At the r2SCAN level, Ba2TaO4 (space group I4/mmm) shows a per-axis rms displacement of Ba atoms from equilibrium at 298 K of 0.082 angstrom, a per-axis rms displacement of Ta atoms from equilibrium at 298 K of 0.057 angstrom and a per-axis rms displacement of O atoms from equilibrium at 298 K of 0.087 angstrom.
According to r2SCAN, L10 VPt has a per-axis rms displacement of V atoms from equilibrium at 298 K of 0.063 angstrom and a per-axis rms displacement of Pt atoms from equilibrium at 298 K of 0.058 angstrom.
According to r2SCAN+rVV10, monoclinic SrSn2Cl6·5H2O (space group C2/c, No. 15) has a per-axis rms displacement of Sr atoms from equilibrium at 298 K of 0.124 angstrom, a per-axis rms displacement of Sn atoms from equilibrium at 298 K of 0.151 angstrom, a per-axis rms displacement of O atoms from equilibrium at 298 K of 0.154 angstrom, a per-axis rms displacement of H atoms from equilibrium at 298 K of 0.223 angstrom and a per-axis rms displacement of Cl atoms from equilibrium at 298 K of 0.160 angstrom.